Computed values

SrNiF6 (strontium nickel fluoride) (space group R-3m, No. 166), pressurized to 16 GPa
functional: DFT-HSE06
calculated bandgap energy: 4.1 eV

ordered GeSe0.25S0.75 (space group P-1, No. 2)
functional: r²SCAN+SOC
remark: The undoped crystal's own electrons and holes change the coefficient by 10 μV/K or more up to 10¹⁸ per cm³ at 900 K, and the second set's often at heavier doping and lower temperature too. Those values hang on the gap, and on giving electrons and holes the same relaxation time. r2SCAN usually makes a gap too narrow. HSE06 gives these bands a gap of 1.60 eV
undoped electrical conductivity over relaxation time at 600 K: 5e-05 ×10¹⁸ per Ω m s
undoped electrical conductivity over relaxation time at 900 K: 0.0060 ×10¹⁸ per Ω m s

Mg2AlTaO6 (magnesium aluminum tantalum oxide) (space group Fm-3m, No. 225)
functional: DFT-r2SCAN
me*: 0.35 m_e

Ti15VO24 (titanium vanadium oxide) (space group P1, No. 1)
functional: DFT-r2SCAN
crystallographic density Dx: 4.65 g/cm3
energy above the convex hull of competing phases: 2 meV atom⁻¹
cohesive energy Ec: 6.72 eV atom⁻¹

Mg6PtIn (space group R-3m)
functional: DFT-r2SCAN
ε2^inter(3 eV): 9.6
ε2^inter(5 eV): 3.0

CuGe2SSe2 (space group Imm2, No. 44)
functional: SOGGA11
calculated bandgap energy: 0.0 eV

Ba2MgAg3Sb4 (barium magnesium silver antimonide) (space group P-4m2, No. 115)
functional: r²SCAN+rVV10
elastic modulus c11: 86.6 GPa
elastic modulus c12: 40.0 GPa
elastic modulus c13: 39.3 GPa
elastic modulus c33: 88.8 GPa
elastic modulus c44: 31.4 GPa
elastic modulus c66: 20.6 GPa

Cu4ScTe4 (space group I-42m)
functional: DFT-r2SCAN
worst-axis ρ0λ: 29.0 ×10⁻¹⁶ Ω m²